Task: estimate the HSE06 result for In2Ag2Cu4Pd in C2/m, #12 (remark: doubtful: it relaxed to a cell whose proportions differ from the given one's by over 8%).
Answer: cell volume V 282.4 Å³ and number of atoms in the cell 18

Task: estimate the r2SCAN result for KIOF4 in P1, #1.
Answer: unit cell volume (Z = 1) 133.7 Å³

Q: What does CAM-B3LYP give for ZnCdRb2F6 in Fm-3m, #225?
A: The unit cell volume is 622.5 Å³, the number of formula units Z is 4 and the volume per atom is 15.56 Å³.

Q: What does PBEsol give for Mg4RbSb3 in P4/mmm, #123?
A: The conventional cell volume is 243.3 Å³ and the number of atoms in the cell is 8.

Task: estimate the rigid-ion Morse (force field) result for SnGeO4 in P321, #150.
Answer: volume of the conventional unit cell 277.6 Å³ and number of formula units Z 2

Q: What does r2SCAN give for CaCu2O4 in Ibam?
A: The conventional cell volume (28 atoms) is 345.5 Å³ and the volume per atom is 12.34 Å³.

Q: What does MS1 give for Sn2GeSi3N8 in Cc?
A: The unit cell volume is 713.9 Å³, the number of formula units Z is 4 and the volume per atom is 12.75 Å³.

Task: estimate the revPBE+D3 result for wurtzite InAs in P6_3mc, #186.
Answer: volume of the unit cell (Z = 2) 114.7 Å³ and volume per atom 28.68 Å³

Task: estimate the r2SCAN+rVV10 result for CdGeTe2 in Pnma, #62.
Answer: unit cell volume 521.9 Å³ and number of atoms in the cell 16

Q: What does LDA give for Ga2CuTa in P4/mmm, #123?
A: The unit cell volume is 55.91 Å³ and the number of atoms in the cell is 4.

Task: estimate the r2SCAN+D3(BJ) result for Hg2SSe in P-4m2, #115.
Answer: unit cell volume 109.8 Å³, number of formula units Z 1 and volume per atom 27.44 Å³

Q: What does MS2 give for SnCaS2 in P4/mmm, #123?
A: The cell volume V (Z = 1) is 94.87 Å³.

Task: estimate the r2SCAN+D3(BJ) result for C4H12I4N2 in P-1, #2.
Answer: conventional cell volume 316.2 Å³ and number of atoms in the cell 22

Task: estimate the r2SCAN+rVV10 result for CsGa5Sb6 in P42/nnm.
Answer: cell volume 1508 Å³ and number of atoms in the cell 48

Q: What does r2SCAN give for ordered SrIn0.5Ga1.5 in Cm, #8?
A: The unit cell volume is 301.0 Å³ and the number of atoms in the cell is 12.

Task: estimate the r2SCAN+rVV10 result for HgAuSrNaAs2 in Pmma, #51.
Answer: cell volume V 293.6 Å³ and number of formula units Z 2

Task: estimate the PBEsol result for Ga2In2P3As in R3m, #160.
Answer: cell volume V (hexagonal axes) 560.3 Å³ and number of formula units Z 3

Q: What does PBEsol give for Ca4Sb2S in I-42d, #122?
A: The conventional cell volume (28 atoms) is 765.9 Å³.

Q: What does HSEsol give for MgAuTa2 in P4/mmm, #123?
A: The unit-cell volume (4 atoms) is 70.48 Å³.

Q: What does r2SCAN+rVV10 give for Cd2MgS3 in Imm2, #44?
A: The unit cell volume is 289.6 Å³ and the number of atoms in the cell is 12.

Q: What does LDA give for ordered BeCd2Se1.5Te1.5 in P3m1, #156?
A: The unit-cell volume (12 atoms) is 312.4 Å³.

Q: What does HSE06 give for InCu2Ga3O6 in C2/m?
A: The unit-cell volume is 282.4 Å³ and the number of formula units Z is 2.

Task: estimate the HSE12+SOC result for Zr3Ta5N6 in C2/m.
Answer: conventional cell volume (Z = 2) 343.8 Å³

Task: estimate the PBE result for Pb3Si3N8 in P-6, #174.
Answer: unit cell volume 198.6 Å³ and number of atoms in the cell 14

Task: estimate the r2SCAN result for Ba2GeS4 in Pnma, #62.
Answer: cell volume (28 atoms) 771.4 Å³

Task: estimate the r2SCAN result for Zn3Sc4Ge in R-3m, #166.
Answer: volume of the conventional unit cell (hexagonal axes, 24 atoms) 441.4 Å³

Q: What does MACE-MPA-0 (machine-learned potential) give for YInSTe in R3m?
A: The unit cell volume (hexagonal axes, 12 atoms) is 374.7 Å³.

Task: estimate the r2SCAN result for W2ScAuN4 in R-3m, #166.
Answer: conventional cell volume (hexagonal axes) 270.5 Å³ and number of formula units Z 3

Task: estimate the r2SCAN result for MoSr2O5 in P2_1/c, #14.
Answer: unit cell volume (Z = 8) 883.8 Å³

Q: What does PBE+D3(BJ) give for W2Sn2SSe7 in Pm?
A: The cell volume (12 atoms) is 299.4 Å³.

Q: What does SevenNet-l3i5 (machine-learned potential) give for Bi2TiAlO6 in P4/mmm?
A: The unit cell volume is 116.3 Å³ and the number of formula units Z is 1.

Q: What does r2SCAN give for Al4Ag3CuO8 in R-3m, #166?
A: The unit cell volume (hexagonal axes, 48 atoms) is 515.0 Å³ and the volume per atom is 10.73 Å³.